(011̄2) FeCoAl surface [P3m1]
functional: RPBE
adsorption energy of N by RPBE: -0.83 eV

(0 0 1) SrNi₂Si surface [Pmmn]
functional: RPBE
adsorption energy of N by RPBE: 0.29 eV